We ran DFT (r2SCAN) on Ga4Pt3Ca2Si (P-4m2) and found that its Si 3p PDOS per atom integrated over occupied states is 2.9 and its band center ε_3p − EF of occupied Si states is -3.98 eV.
We ran r2SCAN+rVV10 on V5IrTe12 (Cm) and found that its Te 5p PDOS per atom integrated over occupied states is 4.3 and its band center ε_5p − EF of occupied Te states is -2.86 eV.
We ran DFT (r2SCAN) on Au3Mg6Ba2 (P-62m) and found that its Ba 5p PDOS per atom integrated over occupied states is 6.0, its band center ε_5p − EF of occupied Ba states is -13.97 eV, its Au 5d PDOS per atom integrated over occupied states is 9.8 and its band center ε_5d − EF of occupied Au states is -4.86 eV.
We ran DFT (r2SCAN) on Sn3AuNb12 (Pmmm) and found that its Sn 5p PDOS per atom integrated over occupied states is 2.8 and its band center ε_5p − EF of occupied Sn states is -3.31 eV.
We ran DFT (r2SCAN) on Zn4Rh3Ni (P4/mmm) and found that its Ni 3d PDOS per atom integrated over occupied states is 9.1, its band center ε_3d − EF of occupied Ni states is -1.50 eV, its Rh 4d PDOS per atom integrated over occupied states is 8.7, its band center ε_4d − EF of occupied Rh states is -2.00 eV, its Zn 3d PDOS per atom integrated over occupied states is 10 and its band center ε_3d − EF of occupied Zn states is -6.86 eV.
When PaSr2Na3S6 (C2/m) is calculated with r2SCAN+rVV10, the Pa 6d PDOS per atom integrated over occupied states is 2.8, the Pa 5f PDOS per atom integrated over occupied states is 1.7, the centre of gravity of the occupied Pa 5f states with respect to the top of the valence band is -0.74 eV, the S 3p PDOS per atom integrated over occupied states is 5.0 and the centre of gravity of the occupied S 3p states with respect to the top of the valence band is -1.16 eV.
When Yb2Na4SiP4 (Cc) is calculated with DFT (r2SCAN), the Yb 5d PDOS per atom integrated over occupied states is 1.7, the Yb 4f PDOS per atom integrated over occupied states is 13.9, the Si 3p PDOS per atom integrated over occupied states is 2.4, the P 3p PDOS per atom integrated over occupied states is 4.2 and the band center ε_3p − EF of occupied P states is -3.21 eV.
We ran r2SCAN+rVV10 on Cs2BaCd2S4 (C2/m) and found that its Cs 5p PDOS per atom integrated over occupied states is 6.0, its centre of gravity of the occupied Cs 5p states with respect to the top of the valence band is -7.90 eV, its Ba 5p PDOS per atom integrated over occupied states is 6.0, its centre of gravity of the occupied Ba 5p states with respect to the top of the valence band is -11.72 eV, its Cd 4d PDOS per atom integrated over occupied states is 10 and its centre of gravity of the occupied Cd 4d states with respect to the top of the valence band is -7.77 eV.
We ran DFT (r2SCAN) on TaNdNaKO5 (P4/nmm) and found that its K 3p PDOS per atom integrated over occupied states is 6.0, its centre of gravity of the occupied K 3p states with respect to the top of the valence band is -12.67 eV, its Nd 5d PDOS per atom integrated over occupied states is 1.2, its centre of gravity of the occupied Nd 5d states with respect to the top of the valence band is -2.61 eV, its Ta 5d PDOS per atom integrated over occupied states is 2.5 and its centre of gravity of the occupied Ta 5d states with respect to the top of the valence band is -3.30 eV.
When CrNiRuRh (Pmmm) is calculated with DFT (r2SCAN), the Cr 3d PDOS per atom integrated over occupied states is 4.9, the band center ε_3d − EF of occupied Cr states is -2.52 eV, the Ni 3d PDOS per atom integrated over occupied states is 8.7, the band center ε_3d − EF of occupied Ni states is -2.34 eV, the Ru 4d PDOS per atom integrated over occupied states is 7.2 and the band center ε_4d − EF of occupied Ru states is -3.19 eV.
We ran DFT (r2SCAN) on ZnIrY (P-62m) and found that its Y 4d PDOS per atom integrated over occupied states is 2.2, its band center ε_4d − EF of occupied Y states is -2.86 eV, its Ir 5d PDOS per atom integrated over occupied states is 8.4, its band center ε_5d − EF of occupied Ir states is -2.45 eV, its Zn 3d PDOS per atom integrated over occupied states is 10 and its band center ε_3d − EF of occupied Zn states is -7.22 eV.
We ran DFT (r2SCAN) on Ir4RhY2B4 (Fmmm) and found that its Y 4d PDOS per atom integrated over occupied states is 2.0, its band center ε_4d − EF of occupied Y states is -3.37 eV, its Rh 4d PDOS per atom integrated over occupied states is 8.2, its band center ε_4d − EF of occupied Rh states is -3.71 eV, its Ir 5d PDOS per atom integrated over occupied states is 7.8 and its band center ε_5d − EF of occupied Ir states is -4.22 eV.
We ran r2SCAN+rVV10 on Bi2GaK3 (Ibam) and found that its K 3p PDOS per atom integrated over occupied states is 6.0, its centre of gravity of the occupied K 3p states with respect to the top of the valence band is -14.90 eV, its Ga 4s PDOS per atom integrated over occupied states is 1.2, its centre of gravity of the occupied Ga 4s states with respect to the top of the valence band is -5.74 eV, its Ga 4p PDOS per atom integrated over occupied states is 2.0 and its Bi 6s PDOS per atom integrated over occupied states is 1.7.
When Ta4Rh2N (Fd-3m) is calculated with DFT (r2SCAN), the Ta 5d PDOS per atom integrated over occupied states is 3.8, the band center ε_5d − EF of occupied Ta states is -2.98 eV, the Rh 4d PDOS per atom integrated over occupied states is 8.2, the band center ε_4d − EF of occupied Rh states is -3.52 eV, the N 2p PDOS per atom integrated over occupied states is 4.1 and the band center ε_2p − EF of occupied N states is -6.44 eV.
When ordered LaSn0.5Si0.5 (Amm2) is calculated with DFT (r2SCAN), the Sn 5p PDOS per atom integrated over occupied states is 2.7, the band center ε_5p − EF of occupied Sn states is -2.19 eV, the Si 3p PDOS per atom integrated over occupied states is 2.8 and the band center ε_3p − EF of occupied Si states is -2.32 eV.
We ran DFT (r2SCAN) on Sn2Cu5Sc (P4/mmm) and found that its Sn 5p PDOS per atom integrated over occupied states is 3.5 and its band center ε_5p − EF of occupied Sn states is -3.78 eV.
We ran r2SCAN+rVV10 on C4H14Cl2NO8Sm (P2_1) and found that its N 2p PDOS per atom integrated over occupied states is 3.9, its centre of gravity of the occupied N 2p states with respect to the top of the valence band is -7.03 eV, its H 1s PDOS per atom integrated over occupied states is 0.5, its centre of gravity of the occupied H 1s states with respect to the top of the valence band is -5.92 eV, its Sm 5d PDOS per atom integrated over occupied states is 1.1 and its centre of gravity of the occupied Sm 5d states with respect to the top of the valence band is -3.81 eV.
When Cu11NiCa (C2/m) is calculated with DFT (r2SCAN), the Ni 3d PDOS per atom integrated over occupied states is 9.0, the band center ε_3d − EF of occupied Ni states is -1.56 eV, the Cu 3d PDOS per atom integrated over occupied states is 9.8 and the band center ε_3d − EF of occupied Cu states is -3.01 eV.
When Cu4Hf2ScSi4 (Immm) is calculated with DFT (r2SCAN), the Si 3p PDOS per atom integrated over occupied states is 3.3 and the band center ε_3p − EF of occupied Si states is -4.08 eV.
When Sr2O2H2ICl (P3m1) is calculated with DFT (r2SCAN), the O 2p PDOS per atom integrated over occupied states is 5.2, the centre of gravity of the occupied O 2p states with respect to the top of the valence band is -2.93 eV, the H 1s PDOS per atom integrated over occupied states is 0.3, the centre of gravity of the occupied H 1s states with respect to the top of the valence band is -5.60 eV, the I 5p PDOS per atom integrated over occupied states is 5.7 and the centre of gravity of the occupied I 5p states with respect to the top of the valence band is -1.32 eV.
We ran DFT (r2SCAN) on Pd6FeMn (P4/mmm) and found that its Mn 3d PDOS per atom integrated over occupied states is 5.4, its band center ε_3d − EF of occupied Mn states is -2.85 eV, its Fe 3d PDOS per atom integrated over occupied states is 6.3, its band center ε_3d − EF of occupied Fe states is -3.94 eV, its Pd 4d PDOS per atom integrated over occupied states is 9.3 and its band center ε_4d − EF of occupied Pd states is -2.81 eV.
When CuP4I (P2_1) is calculated with DFT (r2SCAN), the Cu 3d PDOS per atom integrated over occupied states is 9.7, the centre of gravity of the occupied Cu 3d states with respect to the top of the valence band is -2.09 eV, the P 3p PDOS per atom integrated over occupied states is 3.3, the I 5p PDOS per atom integrated over occupied states is 5.5 and the centre of gravity of the occupied I 5p states with respect to the top of the valence band is -2.20 eV.
We ran DFT (r2SCAN) on SnZnMg2Sr (I4mm) and found that its Zn 3d PDOS per atom integrated over occupied states is 10, its band center ε_3d − EF of occupied Zn states is -7.25 eV, its Sn 5s PDOS per atom integrated over occupied states is 1.7, its band center ε_5s − EF of occupied Sn states is -7.21 eV, its Sn 5p PDOS per atom integrated over occupied states is 4.4 and its band center ε_5p − EF of occupied Sn states is -1.83 eV.
When NpB4H16 (P4_2/nmc) is calculated with r2SCAN+rVV10, the Np 6d PDOS per atom integrated over occupied states is 2.3, the centre of gravity of the occupied Np 6d states with respect to the top of the valence band is -3.76 eV, the Np 5f PDOS per atom integrated over occupied states is 3.8, the centre of gravity of the occupied Np 5f states with respect to the top of the valence band is -0.46 eV, the B 2p PDOS per atom integrated over occupied states is 2.5 and the centre of gravity of the occupied B 2p states with respect to the top of the valence band is -2.25 eV.